DFT results

Crystal & Symmetry & Functional & Result \\
\hline
GeP$_{2}$ & #55 & r2SCAN & unit cell volume 543.6 Å³; number of atoms in the cell 24; volume per atom 22.65 Å³ \\
L12 FeNi3 & Pm-3m & PBEsol & unit cell volume 42.44 Å³; number of formula units Z 1 \\
KNaAuBi & #11 & r2SCAN+rVV10 & unit cell volume 238.2 Å³; number of atoms in the cell 8; volume per atom 29.77 Å³ \\
GaGeTe & #166 & r2SCAN & unit cell volume (hexagonal axes, Z = 6) 516.8 Å³ \\